Simulation summary

According to RPBE, Ti2Mg3LiB12 in P6mm, No. 183 (compare: mixture) has a volume calculated with the RPBE functional of 9.39 Å^3/atom and a ΔEf (RPBE) of -0.400 eV per atom.